Compound & Space group & Theory & Result \\
\hline
Ni$_4$Pd$_3$V & I4/mmm & DFT (r2SCAN) & states at the Fermi level per eV per atom of its element (V 3d) 0.86; states at the Fermi level per eV per atom of its element (Ni 3d) 0.80; states at the Fermi level per eV per atom of its element (Pd 4d) 0.59 \\
Al$_2$La$_2$PdPt & Pmc2$_1$ & DFT (r2SCAN) & states at the Fermi level per eV per atom of its element (La 5d) 0.54; states at the Fermi level per eV per atom of its element (La 4f) 0.063; states at the Fermi level per eV per atom of its element (Pd 4d) 0.085; states at the Fermi level per eV per atom of its element (Pt 5d) 0.12; states at the Fermi level per eV per atom of its element (Al 3p) 0.29 \\